Compound  Space group  Theory  Remark  Magnetic moment [μB per formula unit]
Li5AgAs2  P-6m2  r²SCAN+rVV10  -  0.00
hexagonal HgTa₃₆Si₁₇C₁₈  P-6m2  r²SCAN  -  0.00
monoclinic C₁₂N₂Br₂F₈  C2/c  r²SCAN+rVV10  -  0.00
Tl3Ce3GeSe8  R-3m  r²SCAN+rVV10  -  0.00
FeO(OH)·H2O  Cm  r²SCAN+U+rVV10  -  0.00
monoclinic cesium chromium titanium chloride (Cs₂CrTiCl₆)  C2/m  r²SCAN  the magnetic order is undecided  0.00
Ruddlesden–Popper V₂Sr₃O₇  I4/mmm  SOGGA11  -  0.17
trigonal hafnium vanadium sulfide (HfVS₄)  P-3m1  PBE  another spin order may be lower  1.02
cubic Ta₆CrAl intermetallic  Pm-3  r²SCAN  -  1.32
trigonal ReTa₂S₄Se₂  P3m1  PBEsol  -  0.40
monoclinic molybdenum oxide (Mo₄O₁₁)  Cc  r²SCAN+U  -  0.50
monoclinic Ti₆TaAl₃ intermetallic  P2₁/m  r²SCAN  -  0.00
monoclinic potassium nickel oxide (KNiO₂)  C2/m  r²SCAN+U  -  0.00
hexagonal scandium chromium nitride (Sc₂Cr₃N₆)  P6₃/mcm  r²SCAN  -  0.00
MgZn3Se4  P-43m  r²SCAN  -  0.00
CuAl5O8  F-43m  r²SCAN  -  0.00
tetragonal vanadium hafnium niobium oxide (VHf₂NbO₈)  I-4  PBE0+D3(BJ)-ATM  another spin order may be lower  2.00
tetragonal manganese iron cobalt oxide (Mn₂FeCoO₄)  I-4  BEEF-vdW  not the ground state  15.38
hexagonal europium silver copper phosphide (Eu₂AgCuP₂)  P-6m2  PBEsol  another spin order may be lower  14.01
monoclinic MoBi₁₄YAs₈S₁₂  Cm  r²SCAN+rVV10  the magnetic order is undecided  3.00
GaP  R3m  r²SCAN  -  0.00
tetragonal Zn₂OS  I-42d  r²SCAN  -  0.00
tetragonal Hf₁₂Re₅Os₄Ag₅ intermetallic  P4/m  r²SCAN  -  0.00
Sc2MnAgC  P4/mmm  PBEsol  -  0.00
monoclinic NaRbSiO₃  C2/m  r²SCAN  -  0.00
Ru3SeS5  Pmn21  r²SCAN  -  0.00
triclinic copper gallium osmium oxide (Cu₈Ga₇OsO₁₆)  P1  r²SCANh  the magnetic order is undecided  1.00
HgAlS2  C2  r²SCAN+rVV10  -  0.00
RuAsPo  P21/c  r²SCAN  -  0.00
MoSe2S2  R-3  r²SCAN  -  0.00
orthorhombic manganese iron boride (MnFe₅B₃)  Fmmm  r²SCAN  -  14.3
hexagonal Mn₃Zr₃Ge₂Si  P-62m  r²SCAN  -  8.19